Simulation summary

Ba3Gd2O7 (I4/mmm); DFT-r2SCAN; Gd local moment 6.61 Bohr magnetons